Calculated properties

According to r²SCAN, Pd8Cu2Au3 (P2/m) has an energy above the hull (EAH) of 92 meV/atom, a cohesive energy of 3.91 eV per atom, a N(E_F) of 1.03 per eV per atom, a bare electronic specific heat coefficient γ of 31.5 mJ/(mol K²), a volumetric mass density of 12.98 g/cm³ and a heat of formation with spin-orbit effects included of -0.004 eV per atom. According to GGA-PBEsol, CdCN2 (R-3m) has a minimum optical phonon frequency ω_min at the Γ point (imaginary modes negative) of 192.9 cm⁻¹, an average linear thermal expansion coefficient at room temperature of 10.30 ×10⁻⁶ K⁻¹, a linear thermal expansivity normal to the c-axis at room temperature of 12.98 ×10⁻⁶ K⁻¹, an α_c at room temperature of 4.923 ×10⁻⁶ K⁻¹, a Grüneisen coefficient at a temperature of 300 K of 1.257 and an isobaric heat capacity at room temperature of 70.80 J/(mol K). According to r²SCAN, InLa4 (I4/m, tetragonal) has an energy above the hull (EAH) of 25 meV/atom, a cohesive energy of 3.91 eV per atom, a N(E_F) of 1.14 per eV per atom, a bare electronic specific heat coefficient γ of 13.50 mJ/(mol K²) and a volumetric mass density of 6.70 g/cm³. At the PBEsol+DMFT level, Ni4N (Pm-3m) (+2.4% biaxial strain in the (001) plane, other dimensions held) shows a γ of 30.055 mJ/(mol K²). At the r²SCAN level, IrNdSi3 (I4mm, tetragonal) (remark: 4f levels left out) shows an energy above the hull (EAH) of 0.0 meV/atom, a N(E_F) of 0.27 per eV per atom, a bare electronic specific heat coefficient γ of 3.20 mJ/(mol K²), a volumetric mass density of 7.89 g/cm³ and a heat of formation with spin-orbit effects included of -0.850 eV per atom. At the r²SCAN level, LaPt3Cu2 (P6/mmm) shows an energy above the hull (EAH) of 0.0 meV/atom, a cohesive energy of 5.54 eV per atom, a N(E_F) of 0.43 per eV per atom, a bare electronic specific heat coefficient γ of 6.12 mJ/(mol K²), a volumetric mass density of 13.59 g/cm³ and a heat of formation with spin-orbit effects included of -0.731 eV per atom. According to r²SCAN, MnVTa2 (P4/mmm, tetragonal) has an energy above the hull (EAH) of 82 meV/atom, a cohesive energy of 6.01 eV per atom, a N(E_F) of 0.69 per eV per atom, a bare electronic specific heat coefficient γ of 6.48 mJ/(mol K²), a volumetric mass density of 12.94 g/cm³ and a heat of formation with spin-orbit effects included of -0.071 eV per atom. According to r²SCAN, Au4Si (C2221, orthorhombic) has an energy above the hull (EAH) of 0.0 meV/atom, a cohesive energy of 3.69 eV per atom, a N(E_F) of 0.10 per eV per atom, a bare electronic specific heat coefficient γ of 1.15 mJ/(mol K²), a volumetric mass density of 14.77 g/cm³ and a heat of formation with spin-orbit effects included of -0.023 eV per atom.